First-principles data

At the r²SCAN level, CeMg2Si2 in P4/mmm shows a resistivity times mean free path along worst axis of 56.0 ×10⁻¹⁶ Ω m². According to r²SCAN, Zr5TiZn6 in Cmmm has a resistivity times mean free path along worst axis of 65.3 ×10⁻¹⁶ Ω m².